| formula | space group | theory | cell volume [Å³] | number of formula units Z | volume per atom [Å³] |
|---|---|---|---|---|---|
| Ti4PtNiAl6 | Imm2 | r2SCAN | 361.2 | 2 | 15.05 |